Computed values

Calculations on K2BiVO6 (space group Pnma) with r2SCAN meta-GGA yield a net magnetization of 0.00 μB/atom.
With r2SCAN meta-GGA, we obtain for Sc₂IrAl (space group Fm3̄m) a net magnetization of 0.00 μB/atom.
Calculations on CoAu3Sn6 (space group P21/c) with r2SCAN meta-GGA yield a net magnetization of 0.00 μB/atom.
Calculations on CsNa₂Sc₂TiSe₆ (space group P3̄m1) with r2SCAN meta-GGA (remark: the magnetic order is undecided) yield a net magnetization of 0.08 μB/atom.
With r2SCAN+rVV10, we obtain for SbAsO5 (space group C2) a net magnetization of 0.00 μB/atom.
Calculations on RbMnI₃ (space group P1̄) with r2SCAN+U+rVV10 yield a net magnetization of 0.00 μB/atom.
Calculations on Ba₂IrO₆ (space group P6₃mc) with r2SCAN meta-GGA yield a net magnetization of 0.11 μB/atom.
Calculations on CaVO₂ (space group C2/m) with r2SCAN+U (remark: the magnetic order is undecided) yield a net magnetization of 0.00 μB/atom.